Simulation summary

Q: What does r2SCAN give for an Y2Ti3Si4(100) slab in P2_1/c (Si-terminated, with Y beneath)?
A: The E_vac − EF is 4.32 eV.

Task: estimate the r2SCAN result for VNi9Ge2 in P4/mmm.
Answer: Ge 4p electron count per atom (filled states) 3.1 and occupied Ge 4p band centre relative to EF -5.17 eV

Q: What does rVV10 give for C6H8Al2O4 in P-1 (+2% [001] uniaxial strain) (remark: doubtful)?
A: The directionally averaged hole effective mass (harmonic mean) is 1.252 m0.

Task: estimate the r2SCAN result for NiRhAl4 in P4/mmm.
Answer: bulk modulus 128 GPa

Task: estimate the r2SCAN result for FrCuF3 in I4/mcm.
Answer: calculated electronic band gap 2.04 eV

Q: What does r2SCAN give for Pd2Te2Se in P2_1/m?
A: The average net Bader charge per Pd atom is -0.02 e, the average net Bader charge per Te atom is 0.19 e and the average net Bader charge per Se atom is -0.35 e.

Q: What does HSE06+D3(BJ) give for Mo2S2SeTe in Pm (remark: doubtful: it includes the strain energy of another functional's geometry)?
A: The ΔHf is -0.77 eV per atom.

Task: estimate the r2SCAN result for Ni3Cu2Al in P-3m1.
Answer: cell volume per atom 11.1 A^3/atom